Formula, Symmetry, Method, Result
Cs2(O2)Br, C2/m, rev-vdW-DF2, unit-cell volume 331.0 Å³; number of atoms in the cell 10
tetragonal Sr2LaO3F, "P4/nmm, No. 129", SevenNet-0+D3(BJ) (machine-learned potential), unit-cell volume 269.5 Å³; number of atoms in the cell 14
C4H18B2P2, P21/c, r2SCAN+rVV10, unit-cell volume (52 atoms) 474.8 Å³
monoclinic CdHgZn4Se2Te4, "C2, No. 5", HSE06 hybrid DFT, unit-cell volume (Z = 2) 695.7 Å³; volume per atom 28.99 Å³
cubic BaTiO3, Pm-3m, GGA-PBE, unit-cell volume 65.61 Å³; number of atoms in the cell 5
La2Pd4Si4ON, P4/mmm, r2SCAN meta-GGA, unit-cell volume (Z = 1) 198.2 Å³; volume per atom 16.52 Å³
tetragonal Sr2MgAu2, "P4/mbm, No. 127", r2SCAN meta-GGA, unit-cell volume (10 atoms) 281.1 Å³
hexagonal Hf5Sn3, "P63/mcm, No. 193", r2SCAN+D3, unit-cell volume 344.5 Å³; number of formula units Z 2
trigonal VTi2Si3C6, "P3m1, No. 156", WC, unit-cell volume 136.6 Å³; number of formula units Z 1; volume per atom 11.39 Å³
MnO, P-62m, HSE06 hybrid DFT, unit-cell volume (Z = 3) 72.70 Å³; volume per atom 12.12 Å³
rhombohedral LaAgSSe, "R-3m, No. 166", GGA-PBEsol, unit-cell volume (hexagonal axes) 583.9 Å³; number of atoms in the cell 24
La2CoO4, P42/ncm, r2SCAN+U, unit-cell volume (28 atoms) 390.6 Å³
tetragonal CaPd8Cu4, "I4/mmm, No. 139", r2SCAN meta-GGA, unit-cell volume 388.7 Å³; number of atoms in the cell 26
BaCdOSe, P63mc, DFT-LDA, unit-cell volume 189.4 Å³; number of formula units Z 2
Ba5BiSbO2, Cm, GGA-PBEsol, unit-cell volume 594.9 Å³; number of atoms in the cell 18
monoclinic LiYSe2, "Cm, No. 8", r2SCAN meta-GGA, unit-cell volume 1317 Å³; number of formula units Z 14
BaPdSc2O6, I4/mmm, r2SCAN meta-GGA, unit-cell volume (Z = 4) 591.6 Å³
ilmenite-type CuVO3, "R-3, No. 148", r2SCAN+U, unit-cell volume (hexagonal axes) 302.7 Å³; number of atoms in the cell 30; volume per atom 10.09 Å³
trigonal TiW2Mo2C5, "P3m1, No. 156", r2SCAN meta-GGA, unit-cell volume 104.3 Å³; number of formula units Z 1
hexagonal VWS4, "P-6m2, No. 187", PBE+D3(BJ), unit-cell volume 101.5 Å³; number of formula units Z 1
orthorhombic GdTi4C2O4, "Cmcm, No. 63", r2SCAN meta-GGA, unit-cell volume 470.4 Å³; number of formula units Z 4; volume per atom 10.69 Å³
rhombohedral Ta3Ru4Zn, "R-3m, No. 166", GGA-PBEsol, unit-cell volume (hexagonal axes) 356.9 Å³; number of atoms in the cell 24
orthorhombic Zr3FeSb3, "Cmc21, No. 36", r2SCAN meta-GGA, unit-cell volume 604.0 Å³; number of formula units Z 4; volume per atom 21.57 Å³
PbP, Fm-3m, r2SCAN meta-GGA, unit-cell volume (Z = 4) 192.0 Å³
monoclinic Cd3Ga2SnO8, "Cm, No. 8", MACE-MPA-0 (machine-learned potential), unit-cell volume 374.2 Å³; number of formula units Z 2
monoclinic Sc2NiGe, "P21/m, No. 11", GGA-PBEsol, unit-cell volume 138.8 Å³; number of formula units Z 2
HgSiO3, R-3, r2SCAN0, "unit-cell volume (hexagonal axes, 90 atoms) 1504 Å³"
AlGa, Cm, DFT-LDA, unit-cell volume 519.6 Å³; number of atoms in the cell 24
tetragonal KBiHf2O6, "P4/mmm, No. 123", MACE-MPA-0 (machine-learned potential), unit-cell volume 140.7 Å³; number of formula units Z 1
ScMoB4, Pbam, r2SCAN meta-GGA, unit-cell volume (Z = 4) 236.6 Å³
orthorhombic SnGe3O8, "Immm, No. 71", r2SCAN meta-GGA, unit-cell volume 240.2 Å³; number of formula units Z 2
PbFe12O19, P63/mmc, MS2, unit-cell volume (64 atoms) 587.5 Å³